DFT results

r²SCAN predicts that TiMnPdCd (space group Pmmm) (remark: doubtful) has a density of states N(E) averaged over approximately EF ± 0.2 eV of 0.690 states/eV per atom, a mean Fermi speed of 3.610 10⁵ m/s, a spin polarization P close to the Fermi level of -20.35 % and a largest atomic spin magnetic moment of 3.234 Bohr magnetons.
PBEsol+SOC predicts that ScAgZnAl (space group F-43m) has a density of states N(E) averaged over approximately EF ± 0.2 eV of 0.303 states/eV per atom and a mean Fermi speed of 7.906 10⁵ m/s.
r²SCAN predicts that In2SbTe (space group P4/mmm) (using the Sc2SbTe cell parameters) has a density of states N(E) averaged over approximately EF ± 0.2 eV of 0.247 states/eV per atom and a mean Fermi speed of 12.15 10⁵ m/s.
HISS gives LaAuN (space group P4/nmm) a density of states N(E) averaged over approximately EF ± 0.2 eV of 0.183 states/eV per atom, a Hill shear modulus of 60.54 GPa, a VRH-averaged elastic modulus E of 155.2 GPa, an elastic stiffness c11 of 202.3 GPa, an elastic stiffness c12 of 91.88 GPa and an elastic stiffness c13 of 70.23 GPa.
rSCAN gives LaZrPd6 (space group P4/mmm) (-0.75% uniaxial strain along [100]) a density of states N(E) averaged over approximately EF ± 0.2 eV of 0.173 states/eV per atom.
optB86b-vdW gives Sr2Ca3Ni2 (space group C2/m) a density of states N(E) averaged over approximately EF ± 0.2 eV of 0.555 states/eV per atom.
r²SCAN gives Ag2AuSn2 (space group P3m1) (at 3 GPa) (remark: doubtful: the cells may differ in a second way, such as a distortion that only some of them made, so their differences needn't come from the stated change) a density of states N(E) averaged over approximately EF ± 0.2 eV of 0.332 states/eV per atom.
PBEsol gives the (110) facet of PdNi3B2 (space group Fmm2) (5.6 Å thick layer) (remark: doubtful: the cells may differ in a second way, such as a distortion that only some of them made, so their differences needn't come from the stated change) a density of states N(E) averaged over approximately EF ± 0.2 eV of 0.672 states/eV per atom.
BLYP gives PtSi4C4Sn (space group P3m1) (+1.5% biaxial strain in the (11-20) plane) a density of states N(E) averaged over approximately EF ± 0.2 eV of 0.147 states/eV per atom, an energy relative to the unstrained structure of 6.366 meV per atom and an average in-plane stress (σxx + σyy)/2 (tensile > 0) of 4.952 GPa.
SCAN predicts that InVSe2 (space group P-6m2) has a density of states N(E) averaged over approximately EF ± 0.2 eV of 0.560 states/eV per atom and a mean Fermi speed of 3.586 10⁵ m/s.
optB88-vdW gives CuTl5 (space group P4/mmm) a density of states N(E) averaged over approximately EF ± 0.2 eV of 0.522 states/eV per atom.
r²SCAN gives LaRuSi (space group P4/nmm) a density of states N(E) averaged over approximately EF ± 0.2 eV of 0.696 states/eV per atom.
PBEsol gives SnAsTe3 (space group P2_1/m) a density of states N(E) averaged over approximately EF ± 0.2 eV of 0.409 states/eV per atom.
r²SCAN predicts that Rb3CrTe4 (space group I-43m) (under biaxial strain of -1.5% in the (001) plane, other dimensions fixed) has a density of states N(E) averaged over approximately EF ± 0.2 eV of 0.625 states/eV per atom, a spin polarization P close to the Fermi level of 98.24 %, a largest atomic spin magnetic moment of 2.385 Bohr magnetons, an energy relative to the unstrained structure of 1.752 meV per atom and an average in-plane stress (σxx + σyy)/2 (tensile > 0) of -0.483 GPa.
PBEsol gives TiIr (space group P4/mmm) a density of states N(E) averaged over approximately EF ± 0.2 eV of 0.992 states/eV per atom, a mean Fermi speed of 4.266 10⁵ m/s, an isotropically averaged Drude plasma energy of 6.360 eV, a free-carrier plasma energy in the ab plane of 5.896 eV, a bare c-axis plasma frequency ωp,c of 7.197 eV and an orientation-averaged ρλ product of 6.196 10⁻¹⁶ Ω m².
r²SCAN gives CaCdMg4Cu4 (space group P-1) a density of states N(E) averaged over approximately EF ± 0.2 eV of 0.403 states/eV per atom.